When Cs2NiTe2 (space group C2/m) is calculated with MACE-MPA-0 (machine-learned potential), the conventional cell volume (Z = 2) is 380.7 Å³.